KGe2N3 (No. 60) was studied in r2SCAN, where its E_form equals -0.26 eV atom⁻¹.
Pd2AgF6 (No. 136) was studied in r2SCAN, where its E_form equals -1.38 eV atom⁻¹.
Within r2SCAN, BaNa4I5 (No. 129) is found to have an E_form of -1.49 eV atom⁻¹.
GaSrH5 (No. 167) was studied in r2SCAN+rVV10, where its E_form equals -0.30 eV atom⁻¹.
ordered Hf0.5Zr0.5Se2 (No. 59) was studied in r2SCAN, where its E_form equals -1.25 eV atom⁻¹.
YLuO3 (No. 156) was studied in SCAN, where its E_form equals -3.88 eV atom⁻¹.
BiAcO2Se (No. 38) was studied in r2SCAN, where its E_form equals -2.18 eV atom⁻¹.
ZrGa2MgN4 (No. 160) was studied in PBEsol, where its E_form equals -0.95 eV atom⁻¹.
Within PBEsol, MoTiN2 (No. 187) is found to have an E_form of -1.13 eV atom⁻¹.
TaP (No. 187) was studied in PET-OMAD-S (machine-learned potential), where its E_form equals -1.01 eV atom⁻¹.
Ta3CAs2 (No. 194) was studied in PBEsol, where its E_form equals -0.66 eV atom⁻¹.
Within r2SCAN, BeLaBO4 (No. 82) is found to have an E_form of -3.11 eV atom⁻¹.
AlZn7 (No. 166) was studied in r2SCAN, where its E_form equals 0.04 eV atom⁻¹.
Pb4K3O6 (No. 146) was studied in r2SCAN, where its E_form equals -1.25 eV atom⁻¹.
Within r2SCAN, YSiB (I41md) is found to have an E_form of -0.66 eV atom⁻¹.
Within r2SCAN+D4, AuSbSe (No. 29) is found to have an E_form of -0.14 eV atom⁻¹.
Measurements on GaN (P63mc) find a formation enthalpy of -37.7 kcal/mol (standard heat of formation extracted from N2 equilibrium pressure curve, equilibrium N2 pressure). Within HSE06, hexagonal GaN is found to have an E_form of -0.56 eV atom⁻¹.
Within PET-OMat-S+D3(BJ) (machine-learned potential), defect chalcopyrite In2CdTe4 is found to have an E_form of -0.32 eV atom⁻¹.
GaMo4Te4Se4 (F-43m) was studied in PBE, where its E_form equals -0.46 eV atom⁻¹.
Within r2SCAN+rVV10, IrLiRb2H6 (No. 225) is found to have an E_form of -0.40 eV atom⁻¹.
Within r2SCAN+U, TiScRb2Cl6 (No. 164) is found to have an E_form of -2.15 eV atom⁻¹.
Within r2SCAN, K2GeBr6 (Fm-3m) is found to have an E_form of -1.21 eV atom⁻¹.
K4I3F (No. 221) was studied in PBE, where its E_form equals -1.73 eV atom⁻¹.
Within r2SCAN+U, Mn3Sr5O12 (No. 148) is found to have an E_form of -2.46 eV atom⁻¹.